We ran r²SCAN on Ba6Sr2RhAu [No. 225] and found that its barium 5d density of states at the Fermi energy per eV per barium atom is 0.69, its strontium 4d density of states at the Fermi energy per eV per strontium atom is 0.90, its rhodium 4d density of states at the Fermi energy per eV per rhodium atom is 0.084 and its gold 5d density of states at the Fermi energy per eV per gold atom is 0.016.